{"formula": "copper technetium bromide (Cu₂TcBr₆)", "sg": "P2₁/c", "xc": "r²SCAN", "compression modulus [GPa]": 29}
{"formula": "SrCaGaSn", "sg": "Amm2", "xc": "r²SCAN", "compression modulus [GPa]": 38}
{"formula": "Ca₂ZnIn intermetallic", "sg": "Fm3̄m", "xc": "r²SCAN", "compression modulus [GPa]": 38}
{"formula": "InPO₄·H₂O", "sg": "P1̄", "xc": "r²SCAN", "compression modulus [GPa]": 65}
{"formula": "CaSnO₃ (calcium stannate)", "sg": "R3̄", "measured": "CaSnO3 (Pnma): bulk modulus = 163 GPa", "xc": "r²SCAN", "compression modulus [GPa]": 138}
{"formula": "Sc17Ir6WO36", "sg": "P1", "xc": "r²SCAN", "compression modulus [GPa]": 198}
{"formula": "TlC₃H₂Se", "sg": "P1̄", "xc": "r²SCAN", "compression modulus [GPa]": 17}
{"formula": "La(CN₂)Br", "sg": "P2₁/m", "xc": "r²SCAN", "compression modulus [GPa]": 78}